Simulation summary

GeSb₂Te₄ in R3m, No. 160 / DFT (LDA) / cell volume V (hexagonal axes, 21 atoms): 617.5 Å³
NaLiNiF₄ in P4₁22, No. 91 / PBE+U / cell volume V: 343.6 Å³ / number of atoms in the cell: 28
Ti₂Cu₂Be₁₅ in R-3m, No. 166 / DFT-r2SCAN / cell volume V (hexagonal axes, Z = 3): 522.7 Å³ / volume per atom: 9.170 Å³
Sr₃RuFeO₆ in R-3c, No. 167 / PBE+U / cell volume V (hexagonal axes, 66 atoms): 916.7 Å³ / volume per atom: 13.89 Å³
CsCl-type InSe in Pm-3m, No. 221 / PET-MAD-S 1.6 (machine-learned potential) / cell volume V: 46.68 Å³ / number of atoms in the cell: 2 / volume per atom: 23.34 Å³
VBO₄ in I-4, No. 82 / DFT-HSE06 / cell volume V: 175.1 Å³ / number of formula units Z: 2
ordered In₀.₅Al₀.₅S in C2/m, No. 12 / DFT-r2SCAN / cell volume V: 407.7 Å³ / number of atoms in the cell: 16
ReMoS₂Se₂ in R3m, No. 160 / PBE+D3(BJ) / cell volume V (hexagonal axes): 329.5 Å³ / number of atoms in the cell: 18
Tl₃AsSe₂S in Cm, No. 8 / PET-OMAD-S (machine-learned potential) / cell volume V: 378.4 Å³ / number of atoms in the cell: 14
Hf₃WO₈ in P-4m2, No. 115 / DFT-PBEsol / cell volume V (Z = 1): 125.7 Å³ / volume per atom: 10.48 Å³
MgScGaO₄ in Imma, No. 74 / MACE-MPA-0 (machine-learned potential) / cell volume V (Z = 4): 322.8 Å³
LaCuGe in P-6m2, No. 187 / DFT-PBEsol / cell volume V (Z = 1): 63.82 Å³
ZrNiSi₂ in Pmn2₁, No. 31 / MACE-MPA-0 (machine-learned potential) / cell volume V: 114.3 Å³ / number of formula units Z: 2
WMoS2Se2 in P-6m2 / GFN1-xTB (tight binding) (remark: doubtful: it relaxed to a cell whose proportions differ from the given one's by over 8%) / cell volume V: 109.3 Å³ / number of formula units Z: 1 / volume per atom: 18.21 Å³
TiSn₉O₂₀ in C2/m, No. 12 / DFT-HSE06 / cell volume V: 710.4 Å³ / number of atoms in the cell: 60
BaMgOTe in P6₃mc, No. 186 / HSEsol / cell volume V (Z = 2): 211.8 Å³
Ti3Pt3Ge2Si in Imm2 / DFT-r2SCAN / cell volume V: 311.6 Å³ / number of atoms in the cell: 18
YGaI₄ in C2/m, No. 12 / vdW-DF3-opt1 / cell volume V: 465.1 Å³ / number of atoms in the cell: 12
SrIrO₃ in Cmcm, No. 63 / DFT-r2SCAN / cell volume V: 245.8 Å³ / number of formula units Z: 4 / volume per atom: 12.29 Å³
Y₃CoTe in P2₁/m, No. 11 / DFT-PBEsol / cell volume V: 248.3 Å³ / number of formula units Z: 2 / volume per atom: 24.83 Å³
Sc₅MnPd₄ in P4/mmm, No. 123 / HISS / cell volume V: 186.1 Å³ / number of formula units Z: 1
FeMnB in Fmmm, No. 69 / MACE-MPA-0 (machine-learned potential) / cell volume V: 209.0 Å³ / number of atoms in the cell: 24
Ga₄N₂PAs in P3m1, No. 156 / PET-OMat-S (machine-learned potential) / cell volume V (Z = 1): 133.1 Å³
MnSi₂ in P6₂22, No. 180 / DFT-PBEsol / cell volume V (9 atoms): 103.2 Å³
K₄HgNp₃O₁₂ in Im-3m, No. 229 / r²SCAN+U / cell volume V: 624.0 Å³ / number of atoms in the cell: 40
GeIr₂Se₃ in P2₁, No. 4 / r²SCAN+rVV10 / cell volume V: 213.1 Å³ / number of atoms in the cell: 12
ordered AlP₀.₆₂₅As₀.₃₇₅ in Amm2, No. 38 / DFT-HSE06 / cell volume V (32 atoms): 684.5 Å³
Co2AgCu2 in R-3m / DFT-PBE / cell volume V (hexagonal axes, 15 atoms): 192.4 Å³ / volume per atom: 12.83 Å³
ordered Cd₀.₇₅Zn₀.₂₅Te₀.₅Se₀.₅ in Amm2, No. 38 / AM05 / cell volume V: 472.8 Å³ / number of atoms in the cell: 16
Ti₂MnFe in P4/mmm, No. 123 / DFT-PBEsol / cell volume V: 50.25 Å³ / number of formula units Z: 1
orthorhombic LaGaO₃ / r²SCAN+D4 / cell volume V: 234.6 Å³ / number of atoms in the cell: 20
Ca₃Mg₃Ag₂Au₄ in Cm, No. 8 / DFT-r2SCAN / cell volume V: 534.7 Å³ / number of atoms in the cell: 24 / volume per atom: 22.28 Å³